At the PBEsol level, PbCuPF (space group P4/mmm) shows a unit cell volume (Z = 1) of 73.80 Å³ and a volume per atom of 18.45 Å³. At the optB88-vdW level, rock-salt EuTe (space group Fm-3m) shows a unit cell volume of 275.4 Å³ and a number of formula units Z of 4. At the SevenNet-l3i5 (machine-learned potential) level, ZrHfO4 (space group P2_1) shows a cell volume V (12 atoms) of 143.6 Å³. According to HSE06, SrBeGeO4 (space group Cc) has a cell volume V (28 atoms) of 355.3 Å³. According to r2SCAN, Ca2Co11Ni6 (space group R-3m) has a cell volume (hexagonal axes, Z = 3) of 717.1 Å³. According to r2SCAN+U, Ra2CuSi2O7 (space group P-42_1m) has a volume of the conventional unit cell of 384.7 Å³ and a number of atoms in the cell of 24. At the PBE+D3(BJ) level, trigonal Te (space group P3_121) shows a conventional cell volume (3 atoms) of 95.29 Å³. According to r2SCAN+D3(BJ), C5H5NS3 (space group P-1) has a unit cell volume of 343.2 Å³ and a number of atoms in the cell of 28. According to r2SCAN, Cd5SeTe4 (space group Imm2) has a cell volume V (20 atoms) of 677.5 Å³. At the PBE+D3(BJ) level, Sn2W2S7Se (space group P3m1) shows a volume of the unit cell of 238.0 Å³ and a number of atoms in the cell of 12. According to vdW-DF, B5PN2Sb2 (space group I-4m2) has a volume of the conventional unit cell of 240.6 Å³, a number of formula units Z of 2 and a volume per atom of 12.03 Å³. At the MACE-MPA-0 (machine-learned potential) level, ScHfRuCo (space group F-43m) shows a unit-cell volume (Z = 4) of 257.8 Å³ and a volume per atom of 16.11 Å³. At the PBEsol level, FrPtF6 (space group R-3m) (remark: doubtful) shows a unit cell volume (hexagonal axes, Z = 3) of 463.8 Å³. At the r2SCAN+rVV10 level, SrCoZn6 (space group P4/mmm) shows a volume of the conventional unit cell of 142.8 Å³ and a number of formula units Z of 1. According to LDA+U, Sr2HfTiO6 (space group Amm2) (remark: doubtful) has a volume of the unit cell of 251.6 Å³, a number of formula units Z of 2 and a volume per atom of 12.58 Å³. At the PBEsol level, NaLuS2 (space group R-3m) shows a cell volume V (hexagonal axes, 12 atoms) of 253.9 Å³. At the PBEsol level, TiTa2Re2 (space group I4/mmm) shows a unit-cell volume (10 atoms) of 157.8 Å³ and a volume per atom of 15.78 Å³. According to optB86b-vdW, Ti2MoSn (space group P4/mmm) has a cell volume V of 68.43 Å³ and a number of formula units Z of 1. According to PBEsol, Sn4Ge2PbSi (space group Cm) has a unit cell volume of 486.7 Å³ and a number of formula units Z of 2. At the r2SCAN level, Sc2BiTe (space group Pbcm) shows a unit cell volume (Z = 4) of 428.2 Å³. At the HSE06 level, NbS2 (space group P4_2/mnm) shows a cell volume of 120.5 Å³, a number of atoms in the cell of 6 and a volume per atom of 20.09 Å³. At the optB86b-vdW level, A-type Pr2O3 (space group P-3m1) shows a conventional cell volume of 79.10 Å³ and a number of atoms in the cell of 5. According to rVV10, SrInBF6 (space group P1) has a cell volume (Z = 1) of 156.0 Å³ and a volume per atom of 17.33 Å³. At the optB86b-vdW level, GeBi2Se4 (space group R-3m) shows a conventional cell volume (hexagonal axes) of 568.0 Å³ and a number of formula units Z of 3.